Simulation summary

We ran r²SCAN+rVV10 on Cu2NaSe2 [I4/mmm] and found that its cell volume (10 atoms) is 190.6 Å³.

We ran MACE-MPA-0 (machine-learned potential) on Ba2Br2O2Zn [C2/m] and found that its unit cell volume is 365.1 Å³ and its number of formula units Z is 2.

When CdZn7In8Al8O32 [Fmm2] is calculated with r²SCANh, the conventional cell volume is 2580 Å³, the number of formula units Z is 4 and the volume per atom is 11.52 Å³.

We ran AM05+SOC on cubic HfO2 [Fm-3m] and found that its cell volume (Z = 4) is 126.5 Å³.